According to hybrid DFT (HSE06), K2ZnTe2 (space group Ibam, no. 72) (remark: without LO-TO splitting) has a highest optical phonon frequency at Γ of 185 1/cm.

At the DFT (r2SCAN) level, CaMgBe2H8 (space group P-3, no. 147) shows an electron DOS effective mass of 2.7 m_0, an effective conduction band density of states (300 K) of 1.1e+20 cm^-3, an energy separation to the next conduction band of 1.24 eV, a valence-band hole effective mass of 1.9 m_0, an effective hole mass for density of states calculations of 4.2 m_0 and an effective density of states in the valence band at room temperature of 2.2e+20 cm^-3.

According to DFT (r2SCAN), Sc3Ga (space group Pm-3m, no. 221) has a length of lattice vector a of 4.376 Å, a density of 4.054 g/cm^3, a mean distance to the closest neighbouring atom of 3.094 Å and a shortest interatomic contact of 3.094 Å.

According to r2SCAN+rVV10, Pb3P2S8 (space group P213, no. 198) has an elastic constant C11 of 38.4 GPa, an elastic constant C12 of 18.9 GPa and an elastic constant C44 of 15.8 GPa.

According to DFT (r2SCAN), RhIr2InB (space group P4/mmm, no. 123) has a CIE L* of 80, a color coordinate a* of -2, a CIELAB b* of 5 and a CIELAB chroma C* of 5.

According to r2SCAN+rVV10, Cs2RbPdO2 (space group Pnnm, no. 58) has an a-axis hole effective mass of 4.9 m_0, a m*_h,∥c of 6.2 m_0 and a m_h* along b of 19 m_0.

According to r2SCAN with HSE06 band edges, a fluorine antisite on the oxygen site (F(O)) in NaVO2F2 (space group P21, no. 4) (Wyck. 2a, frac. coords. 0.41 0.51 0.86, most defect-favoring growth limit) (remark: further charges may be stable; Its formation energy is below zero at every Fermi level, so either the crystal takes up this defect in bulk, or a competing phase that would limit it isn't listed) has a formation energy E_f of the defect with charge +1 for a Fermi level at the top of the valence band of -2.87 eV.

At the dielectric-dependent PBE0 level, the a-Be0.6Hf0.4O1.4/4H-SiC insulator-semiconductor interface (remark: a learned potential made the glass) shows a theoretical dielectric film band gap (E_g) of 6.953 eV.

At the r2SCAN+rVV10 with HSE06 band edges level, P63/mmc SrIn2P2(10-10) on Pm-3m SrZrO3(110) shows a valence band offset (SrIn2P2 relative to SrZrO3) of 4.03 eV and a conduction band offset (SrIn2P2 relative to SrZrO3) of 0.18 eV.

According to MACE-MPA-0+D3(BJ) (machine-learned potential), LuScS2Br2 (space group Pmm2) has a lowest zone-center optical phonon frequency (negative if imaginary) of 62.18 1/cm.

According to DFT (r2SCAN), Ti3PbN (space group Pm-3m, no. 221) has an incompressibility of 140 GPa.

At the DFT (r2SCAN) level, WNi2 (space group Immm, no. 71) (remark: without LO-TO splitting) shows a highest optical phonon frequency at Γ of 266 1/cm.

According to DFT (r2SCAN), a dilute S solute in CeRhAl (space group Pnma, no. 62) (remark: it replaces Rh) has a dissolution energy at saturation of 1.68 eV and a volume change ΔV of 8.2 Å³ per solute atom.

According to DFT (r2SCAN), La2Mn2Ge2N (space group C2/m, no. 12) has a main component V_zz of the EFG tensor at La of 5.18 ×10²¹ V/m², an asymmetry parameter of the electric field gradient at La of 0.99, a magnitude of the La quadrupole coupling constant of 25.8 MHz, a highest La NQR frequency of 4.94 MHz, a main component V_zz of the EFG tensor at Mn of -4.29 ×10²¹ V/m² and an asymmetry parameter of the electric field gradient at Mn of 0.13.

At the DFT (r2SCAN) level, Eu3Pt2 (space group R-3) shows a spontaneous magnetization of 1.85 T and a spin polarization at the Fermi level of 44 %.

At the r2SCAN+rVV10 level, cubic ScSe(100) on cubic HoAs(100) shows a work of interfacial separation of 0.683 J m-2, a d_min (film–substrate) of 2.80 Å and a Φ(ScSe) − Φ(HoAs) of -0.960 eV.

According to DFT (PBEsol), the (010) facet of IrCo (space group Pnma, no. 62) (8.4-Å-thick slab) has an electronic DOS in a window of about ±0.2 eV centered on the Fermi energy of 1.403 states/eV per atom, a spin polarisation near the Fermi level of -11.87 % and a maximum local spin moment of 1.486 μB.

At the DFT (r2SCAN) level, Ge3Si13 (space group P1) shows a n for E ∥ (θ = 52° from z, φ = 159° from x) of 3.493, a n for E ∥ (θ = 41° from z, φ = 5° from x) of 3.494 and a n for E ∥ (θ = 77° from z, φ = −101° from x) of 3.496.

At the DFT (PBEsol) level, the (10-10) facet of Sc2As (space group P-62m, no. 189) (6.3-Å-thick slab) shows a theoretical bandgap energy of 0.00 eV.

According to r2SCAN with HSE06 band edges, a substitutional lanthanum impurity at the thorium site (La(Th)) in Th2O(PO4)2 (dithorium oxide phosphate) (space group Cmce, no. 64) has a zero-phonon line (ZPL) for electron capture at q = 0 of 5.53 eV, a relaxation energy for electron capture in charge state 0 of 1.69 eV, an average phonon energy ⟨ħω⟩ for electron trapping at a defect of charge 0 of 50 meV, a Huang–Rhys factor S (lower bound, electron capture, q = 0) of 33.7, a classical barrier for nonradiative electron capture in the 0 charge state of 2.17 eV and an emission peak energy for radiative electron capture in charge state 0 of 3.83 eV.

At the r2SCAN+rVV10 level, HfP2O7 (hafnium pyrophosphate) (space group P21/c, no. 14) shows an average volume per atom of 14.8 Å³ per atom.

According to DFT (r2SCAN), Sr2AuZn4Sn3 (space group P-4m2, no. 115) has an Im ε_inter at ħω = 3 eV of 16 and an Im ε_inter at ħω = 5 eV of 5.8.

At the r2SCAN+rVV10 level, FeTaTe3 (space group P21/m) (at 300 K) shows a lattice thermal conductivity (k_L) of 4.4 W/(m·K), a lattice thermal conductivity κ_pure of isotopically pure material of 4.4 W/(m·K), a κ_L at 100 nm grain size of 2.7 W/(m·K), a phonon thermal diffusivity D_ph of 2.9 mm²/s, a constant-volume heat capacity of 1.49 MJ/(m³ K) and an anharmonic phonon line width in % of frequency (heat-capacity-weighted average) of 1.1.

At the DFT (r2SCAN) level, YTi2Fe9 (space group R-3m, no. 166) shows a d ln μ/d ln V of the magnetic moment μ of 0.82 and a bulk modulus −V(∂P/∂V) of 142 GPa.